{"compound": "La₂FeC₂", "space_group": "Pnma", "method": "r²SCAN", "states at the Fermi level per eV per atom of its element (La 5d)": 0.63, "states at the Fermi level per eV per atom of its element (La 4f)": 0.080, "states at the Fermi level per eV per atom of its element (Fe 3d)": 0.58, "states at the Fermi level per eV per atom of its element (C 2p)": 0.15}
{"compound": "NiCu₃", "space_group": "Imm2", "method": "r²SCAN", "states at the Fermi level per eV per atom of its element (Ni 3d)": 0.93, "states at the Fermi level per eV per atom of its element (Cu 3d)": 0.13}
{"compound": "Ta₂CoAu", "space_group": "P4mm", "method": "r²SCAN", "states at the Fermi level per eV per atom of its element (Ta 5d)": 0.42, "states at the Fermi level per eV per atom of its element (Co 3d)": 0.30, "states at the Fermi level per eV per atom of its element (Au 5d)": 0.061}
{"compound": "MgZn₄In", "space_group": "F-43m", "method": "r²SCAN", "states at the Fermi level per eV per atom of its element (Zn 3d)": 0.011, "states at the Fermi level per eV per atom of its element (In 5s)": 0.16, "states at the Fermi level per eV per atom of its element (In 5p)": 0.32}
{"compound": "Pd₆B", "space_group": "Fddd", "method": "r²SCAN", "states at the Fermi level per eV per atom of its element (Pd 4d)": 0.53, "states at the Fermi level per eV per atom of its element (B 2p)": 0.069}
{"compound": "Sc5MgIn4", "space_group": "Pmmm", "method": "r²SCAN", "states at the Fermi level per eV per atom of its element (Sc 3d)": 0.82, "states at the Fermi level per eV per atom of its element (In 5s)": 0.011, "states at the Fermi level per eV per atom of its element (In 5p)": 0.22}
{"compound": "VNi", "space_group": "Pmma", "method": "r²SCAN", "states at the Fermi level per eV per atom of its element (V 3d)": 0.65, "states at the Fermi level per eV per atom of its element (Ni 3d)": 0.39}
{"compound": "CaCuSi", "space_group": "P63/mmc", "method": "r²SCAN", "states at the Fermi level per eV per atom of its element (Ca 3d)": 0.41, "states at the Fermi level per eV per atom of its element (Cu 3d)": 0.24, "states at the Fermi level per eV per atom of its element (Si 3p)": 1.08}
{"compound": "ZrTa₃C₄", "space_group": "I4/mmm", "method": "r²SCAN", "states at the Fermi level per eV per atom of its element (Zr 4d)": 0.33, "states at the Fermi level per eV per atom of its element (Ta 5d)": 0.43, "states at the Fermi level per eV per atom of its element (C 2p)": 0.16}
{"compound": "Sr₃Pd₃Ga₂", "space_group": "Pnma", "method": "r²SCAN", "states at the Fermi level per eV per atom of its element (Sr 4d)": 0.31, "states at the Fermi level per eV per atom of its element (Pd 4d)": 0.11, "states at the Fermi level per eV per atom of its element (Ga 4s)": 0.031, "states at the Fermi level per eV per atom of its element (Ga 4p)": 0.50}
{"compound": "Ca₁₂PdZn₆", "space_group": "Im-3", "method": "r²SCAN", "states at the Fermi level per eV per atom of its element (Ca 3d)": 0.78, "states at the Fermi level per eV per atom of its element (Pd 4d)": 0.097, "states at the Fermi level per eV per atom of its element (Zn 3d)": 0.007}
{"compound": "YCo2Zn9", "space_group": "I41/amd", "method": "r²SCAN", "states at the Fermi level per eV per atom of its element (Y 4d)": 0.75, "states at the Fermi level per eV per atom of its element (Co 3d)": 0.86, "states at the Fermi level per eV per atom of its element (Zn 3d)": 0.009}